Simulation summary

r2SCAN+U gives tetragonal AlCrGeO$_6$ (space group P4$_2$nm) (at 300 K) a κ$_L$,a of 14 W/(m K), a κ$_{ph}$ ∥ b of 14 W/(m K) and a lattice thermal conductivity κ$_l$ in the c direction of 18 W/(m K).
r2SCAN+U predicts that rhombohedral Mg$_5$Ni$_3$O$_8$ (space group R$\bar{3}$m) (at 300 K) has a lattice heat conductivity of 23 W/(m K), a κ$_{lat}$ without phonon-isotope scattering of 24 W/(m K), a κ$_{ph}$ with boundary scattering for 100 nm grains of 13 W/(m K), a lattice heat diffusivity of 6.8 mm²/s, a volumetric heat capacity at constant volume of 3.42 MJ/(m³ K) and a heat-capacity-weighted phonon–phonon linewidth in per cent of frequency of 0.99.
r2SCAN+U predicts that Ba2Zn2Ga2Cr7Sn2O22 (space group P-3m1) (at 300 K) (remark: metallic, and in good metals electrons carry most of the heat; the lattice part leaves out scattering by electrons, so may be too high) has a κ$_L$,a of 7.2 W/(m K), a κ$_{ph}$ ∥ b of 7.2 W/(m K) and a lattice thermal conductivity κ$_l$ in the c direction of 3.1 W/(m K).
r2SCAN+rVV10 gives monoclinic Rb$_2$Te$_5$ (space group C2/m) (at 300 K) a lattice heat conductivity of 0.75 W/(m K), a κ$_{lat}$ without phonon-isotope scattering of 0.75 W/(m K), a κ$_{ph}$ with boundary scattering for 100 nm grains of 0.65 W/(m K), a lattice heat diffusivity of 0.71 mm²/s, a volumetric heat capacity at constant volume of 1.05 MJ/(m³ K) and a heat-capacity-weighted phonon–phonon linewidth in per cent of frequency of 4.1.